Simulation summary

tetragonal Al1 Bi1 O6 Sr2 in I4/m / HSE06 hybrid DFT / computed band gap 2.40 eV
orthorhombic Cd2 Mg1 S1 Se2 in Immm / MN15-L / computed band gap 1.15 eV